[r2SCAN+rVV10] Tl₃In₅Se₈ in P422, #89: conduction-band density of states effective mass = 0.42 m0, minimum directional electron effective mass = 0.41 m0, electron effective mass in the heaviest direction = 0.45 m0, splitting between the lowest and next conduction bands at the conduction band minimum = 1.23 eV, hole density-of-states effective mass = 0.59 m0, minimum eigenvalue of the hole effective-mass tensor = 0.34 m0
[DFT (r2SCAN)] CaP in P6̄2m, #189: conduction-band density of states effective mass = 0.86 m0, minimum directional electron effective mass = 0.12 m0, electron effective mass in the heaviest direction = 2.70 m0, splitting between the lowest and next conduction bands at the conduction band minimum = 0.38 eV, hole density-of-states effective mass = 0.86 m0, minimum eigenvalue of the hole effective-mass tensor = 0.39 m0